Ta3Li11O9F4 (Cm) / an independent-particle absorption spectrum (r²SCAN+rVV10, shifted to HSE06's gap) / birefringence Δn at 589 nm 0.379 / theoretical offset of the absorption edge above Eg 0.64 eV